DFT results

Formula & Symmetry & Theory & Result \\
\hline
Ag2 Al1 Zn4 & R$\bar{3}$m & r2SCAN meta-GGA & absorptive part of the interband relative permittivity at 0.5 eV 128; absorptive part of the interband relative permittivity at 0.75 eV 144; absorptive part of the interband relative permittivity at 1 eV 105; absorptive part of the interband relative permittivity at 1.25 eV 62; absorptive part of the interband relative permittivity at 1.5 eV 33; absorptive part of the interband relative permittivity at 2 eV 16 \\
Pd2Ag3Au4 & C2/m & r2SCAN meta-GGA & absorptive part of the interband relative permittivity at 3 eV 9.0; absorptive part of the interband relative permittivity at 5 eV 4.5 \\